{"formula": "Sn3Pd4NiSr2", "sg": "P-4m2, #115", "xc": "DFT-r2SCAN", "mean Sr Bader volume [Å3]": 19.2, "mean Ni Bader volume [Å3]": 17.0, "mean Pd Bader volume [Å3]": 23.6, "mean Sn Bader volume [Å3]": 23.5}
{"formula": "Ti4Ge3SiO16", "sg": "P-42m, #111", "case": "temperature: 300", "xc": "Boltzmann equation in the hybrid HSE06", "Tr(κ_ph)/3 at 300 K at the HSE06 level [W/m·K]": 16.7, "smallest principal value of the HSE06 BTE lattice thermal conductivity tensor at 300 K [W/m·K]": 15.15, "anisotropy factor κ_lat(max)/κ_lat(min) at T = 300 K from the BTE with the HSE06 hybrid functional": 1.16, "mode-averaged relative phonon linewidth ⟨Γ/ω⟩ (HSE06 + BTE, 300 K) [%]": 1.53}
{"formula": "Ta2K3AsSe11", "sg": "Cc, #9", "xc": "HSE06, corrected for spin-orbit coupling", "enthalpy of formation [eV atom⁻¹]": -0.82}
{"formula": "quartz (SiO2)", "sg": "P3_221, #154", "case": "H_i-As_Si complex", "xc": "PBE0", "remark": "As_Si–H_i(+2) is lower with its parts further apart", "charge-state transition level (2+/0) referenced to the VBM [eV]": 2.44}
{"formula": "CoCa4", "sg": "Pm-3m, #221", "xc": "DFT-PBEsol", "lowest ω_opt(Γ) (< 0 if imaginary) [cm^-1]": 67.71}
{"formula": "Mg4Pd3Cu", "sg": "R-3m", "xc": "LAK", "electronic DOS in a window of about ±0.2 eV centered on the Fermi energy [states/eV per atom]": 0.339}
{"formula": "ZrF4", "sg": "P21/c", "case": "Nb on Zr's site", "xc": "r²SCAN with HSE06 band edges", "charge-state transition level (1+/0) referenced to the VBM [eV]": 5.14, "charge-state transition level (0/1−) referenced to the VBM [eV]": 7.51}
{"formula": "LaSrAsSe", "sg": "R3m, #160", "case": "As_Se", "xc": "r²SCAN+rVV10 with HSE06 band edges", "charge-state transition level (0/1−) referenced to the VBM [eV]": 0.03, "charge-state transition level (0/1−) under the CBM [eV]": 1.33}
{"formula": "MnSi2 (001) surface", "sg": "I4/mmm, #139", "case": "14.6 Å thick film", "xc": "PBEsol+DMFT", "maximum long-time d-shell magnetic moment in the paramagnetic phase [μ_B]": 0.875, "largest instantaneous d-shell magnetic moment [μ_B]": 2.002, "quasiparticle mass renormalisation": 2.523}
{"formula": "Mg5Hg3", "sg": "P63/mcm", "xc": "DFT-r2SCAN", "magnetization M [μB per atom]": 0.00}
{"formula": "Ag3CrF8", "sg": "C222", "xc": "r²SCAN+U", "Cr–F nearest-neighbor distance [Å]": 1.87, "Ag–F nearest-neighbor distance [Å]": 2.10}
{"formula": "LiLu2RuO6", "sg": "P21/c", "xc": "DFT-PBEsol", "remark": "doubtful: the gap is so narrow that the bands may be crossed or inverted", "calculated band gap E_g [eV]": 0.07}